Computed values

Within r²SCAN, GaAl14Si (Amm2) is found to have an absorption of a small sphere in water (400 to 700 nm) of 2.1 μm²/μm³ and an absorption of a small sphere in water (700 to 1350 nm) of 0.63 μm²/μm³.
Ca6RuN5 (Cmcm) was studied in r²SCAN (remark: Some of its fitted couplings may be false, so none of these values can be relied on), where its mean spins with what they induce (Ru) equals 1 μB.
Within r²SCAN with HSE06 band edges, interstitial H in CaAlSiO4F (C2/c) (in the growth that favours it most) is found to have a formation energy with Fermi level in mid gap of 1.76 eV.
Cu2BeSnS4 (I-42m) was studied in r²SCAN+rVV10, where its bulk modulus equals 86 GPa.